Calculated properties

tellurium(II) oxide in P2_12_12_1 was studied in r2SCAN+rVV10, where its cell volume (Z = 4) equals 146.1 Å³.